DFT results

r²SCAN+rVV10 run on Cs3Ce2BiSe6 [No. 12] finished: E_form = -1.66 eV/atom
GGA-PBEsol run on RbCdGeAs2 [P-1], (001) surface, 12.2 Å film finished: calculated smallest direct gap = 1.138 eV
r²SCAN run on Co5Ni2 [No. 12], (001) surface plane, Co-terminated, with Ni, Co, Co and Co beneath finished: atom-projected moment m of the Co atoms closest to the surface = 2.16 Bohr magnetons, atom-projected moment m of the Ni atoms closest to the surface = 0.77 Bohr magnetons
r²SCAN run on Ni3MnSe4 [P-43m] finished: cell volume per atom = 19.4 Å3/atom
r²SCAN run on Cd4BeSe5 [I-4] (remark: signs depend on the cell's orientation) finished: frequency-doubling coefficient d14 = 18.2 pm/V, frequency-doubling coefficient d31 = 14.8 pm/V
r²SCAN run on Al replacing Ga or In at the interface of In0.5Ga0.5As grown on InP(001), impurity sheet density 1.43×10¹⁴ cm⁻² finished: ΔE (substituting for In in bulk InP, relative to the main interface site) = 0.03 eV, energy at the In site in the seventh atomic layer of InP relative to the main interface site = 0.02 eV, relative energy ΔE at the substitutional In site in the third atomic layer of InP (main interface site taken as zero) = 0.00 eV, energy of the In-site substitutional defect in the first atomic layer on the InP side, relative to the primary interface site = 0.07 eV, ΔE (substituting for In in bulk In0.5Ga0.5As, relative to the main interface site) = 0.18 eV, ΔE (substituting for Ga in bulk In0.5Ga0.5As, relative to the main interface site) = 0.16 eV
r²SCAN+U run on Cu2NbV3(PO4)6 [No. 1] finished: principal EFG component Vzz at the Nb site = 2.58 ×10²¹ V/m², asymmetry parameter of the electric field gradient at Nb = 0.16, abs(CQ) for Nb = 20.0 MHz, highest ν_NQR(Nb) = 3.32 MHz
r²SCAN run on PbAc3Ga5O14 [P321] finished: average on-site force constant of Pb = 376 N/m, average on-site force constant of Ga = 364 N/m, average on-site force constant of Ac = 164 N/m, average on-site force constant of O = 204 N/m
the study of adsorption in HSE06+D4 (starting from r²SCAN's structures) run on Zr3CN2 [No. 164], (10-12) surface plane finished: HSE06+D4 adsorption energy of hydrogen = -0.15 eV, HSE06+D4 adsorption energy of chlorine = -2.36 eV, hydrogen adsorption energy minus chlorine adsorption energy using HSE06 with the D4 dispersion correction = 2.21 eV
r²SCAN run on Ba8MnGe [No. 129], wavelength: 555, thickness: 10 finished: minimum ħω_p over polarizations = 0.12 eV, intermediate-to-maximum principal plasma frequency ratio = 1, optical reflectance for 555 nm light = 49 %, LSPR quality factor −ε′/ε″ (λ = 555 nm) = 0.46, lightness in CIE L*a*b* colour space = 75, CIELAB a* = -1
r²SCAN+rVV10 run on Ni(H2PO2)2·6H2O [No. 15] finished: calculated lowest direct bandgap = 3.62 eV
r²SCAN run on YInSn [No. 156] finished: In–Sn nearest-neighbor distance = 2.86 angstrom, Y–In nearest-neighbor distance = 3.12 angstrom
HSE run on Cs2CrIF6 [No. 139] finished: calculated band gap = 3.01 eV
GGA-PBEsol run on ScNiSi [No. 189] finished: minimum optical phonon frequency ω_min at the Γ point (imaginary modes negative) = 178.0 cm⁻¹, phonon-limited in-plane resistivity ρab at 300 K = 31.07 μΩ-cm, phonon-limited electrical resistivity ρc at 300 K = 19.08 μΩ-cm, total EPC strength λ = 0.233, electronic mean free path at T = 300 K = 8.954 nm
PET-OMat-S (machine-learned potential) run on MoSi7C8 [No. 156] finished: minimum optical phonon frequency ω_min at the Γ point (imaginary modes negative) = 68.10 cm⁻¹
r²SCAN run on SrAg3Zn2 [Cmcm] finished: absorptive part of the interband relative permittivity at 3 eV = 5.2, absorptive part of the interband relative permittivity at 5 eV = 3.8
r²SCAN run on LiCu2F4 [P21/m] finished: spacing between the uppermost valence band and the next one of like spin = 0.71 eV
r²SCAN run on LaAlSe2 [No. 6], T/K = 300 finished: Λ_median of heat-carrying phonons = 29 nm, median group velocity of heat-carrying phonons = 2.3 km s⁻¹, κ-weighted median phonon relaxation time = 12 ps
HSE run on Li3PTeSe3 [No. 8] finished: mass density = 3.527 g/cm^3, mean distance to the closest neighbouring atom = 2.367 angstrom, lattice constant a = 8.585 angstrom, b = 8.552 angstrom, unit-cell parameter c = 6.749 angstrom, interaxial angle β in the conventional cell = 127.7 °
r²SCAN run on Hf6CuTe2 [P-62m] finished: plasma energy = 2.41 eV, RMS Fermi velocity = 3.36 ×10⁵ m/s, ρ·λ = 32.3 ×10⁻¹⁶ Ω m², minimum plasma frequency = 1.18 eV, largest principal plasma frequency = 3.82 eV, resistivity × MFP along the best axis = 13.3 ×10⁻¹⁶ Ω m²
r²SCAN run on LiTbO2 [No. 62] finished: stiffness matrix element C11 = 228 GPa, stiffness matrix element C12 = 74.1 GPa, stiffness matrix element C13 = 95.3 GPa, stiffness matrix element C22 = 240 GPa, stiffness matrix element C23 = 68.7 GPa, stiffness matrix element C33 = 201 GPa
SevenNet-0+D3(BJ) (machine-learned potential) run on IrSnTe [No. 14], at the lattice parameters of IrSnSe finished: minimum optical phonon frequency ω_min at the Γ point (imaginary modes negative) = 42.64 cm⁻¹
r²SCAN+rVV10 run on (C4H6O2N2)(C2H2O4)·2H2O [No. 2] finished: energy above the hull (EAH) = 120 meV atom⁻¹, cohesion energy = 4.57 eV/atom, mass density = 1.67 g/cm^3
r²SCAN run on MnAl [No. 221], +1.5% [111] uniaxial strain finished: density of states within about 0.2 eV of the Fermi energy = 0.509 states/eV per atom, mean Fermi velocity ⟨vF⟩ = 5.657 10⁵ m/s, near-EF spin polarization = -37.05 %, largest atomic spin magnetic moment = 3.205 Bohr magnetons [measured: unstrained MnAl (τ, P4/mmm): ordered moment = 1.94 μB (for Mn)]
GGA-PBEsol run on AlMo4 [No. 87] finished: minimum optical phonon frequency ω_min at the Γ point (imaginary modes negative) = 183.4 cm⁻¹
HSE run on InAl3Sb4 [No. 215], (110) surface plane, InAlSb2-terminated, with Al2Sb2 beneath, from the bulk band edges finished: surface EA = 3.60 eV
r²SCAN+rVV10 with HSE06 band edges run on HgZn2Se3 [Cc], Li on Zn's site, site 4a at 0.0 0.25 0.51 finished: acceptor ionization energy (0/-) = 0.04 eV, (0/-) CTL below the CBM = 1.40 eV
PBEsol+D3(BJ) run on LuSbO3 [No. 160] finished: E_form = -2.49 eV/atom
r²SCAN run on MnPt5 [P2/m] finished: magnetic moment per atom = 0.87 μB per atom
r²SCAN run on NbNi2Pd3 [Cmmm] finished: DOS at the Fermi level = 0.73 per eV per atom
r²SCAN run on Pd5Cu2Ag [I4/mmm] finished: stiffness matrix element C11 = 264 GPa, stiffness matrix element C12 = 95.8 GPa, stiffness matrix element C13 = 146 GPa, stiffness matrix element C33 = 209 GPa, stiffness matrix element C44 = 76.4 GPa, stiffness matrix element C66 = 27.9 GPa
r²SCAN run on Ti3Ni4Ge2Si2 [No. 71] finished: percentage of solar radiation absorbed by an opaque slab = 46 %, T_vis of a 10 nm film = 22 %, spectral width of the hyperbolic regime = 0.00 eV, absorptive part ε2 of the interband dielectric function averaged from 800 to 2500 nm = 34